Computed values

r2SCAN gives Mg(HSeO$_3$)$_2$ (space group P2$_1$/c) a square root of the a-axis mean-square displacement of Se at 298 K of 0.099 Å, an rms displacement of Se along the b axis at 298 K of 0.108 Å, a Se c-axis RMS displacement at 298 K of 0.100 Å, a square root of the a-axis mean-square displacement of O at 298 K of 0.119 Å, an rms displacement of O along the b axis at 298 K of 0.129 Å and an O c-axis RMS displacement at 298 K of 0.124 Å. r2SCAN+rVV10 gives Mg$_3$MnTe$_4$ (space group Pmn2$_1$) a square root of the a-axis mean-square displacement of Te at 298 K of 0.132 Å, an rms displacement of Te along the b axis at 298 K of 0.132 Å and a Te c-axis RMS displacement at 298 K of 0.133 Å. r2SCAN+rVV10 predicts that AgGe$_2$AsSe$_6$ (space group C2/c) has a square root of the a-axis mean-square displacement of As at 298 K of 0.131 Å, an rms displacement of As along the b axis at 298 K of 0.119 Å, an As c-axis RMS displacement at 298 K of 0.146 Å, a square root of the a-axis mean-square displacement of Se at 298 K of 0.119 Å, an rms displacement of Se along the b axis at 298 K of 0.151 Å and a Se c-axis RMS displacement at 298 K of 0.132 Å. r2SCAN+rVV10 predicts that AgCuIn$_2$Se$_4$ (space group I-4) has a Se c-axis RMS displacement at 298 K of 0.125 Å and a square root of the mean-square displacement (MSD) of Se along an axis normal to c at 298 K of 0.120 Å. r2SCAN predicts that CuMg$_2$InS$_4$ (space group I-42m) has a S c-axis RMS displacement at 298 K of 0.102 Å and a square root of the mean-square displacement (MSD) of S along an axis normal to c at 298 K of 0.103 Å.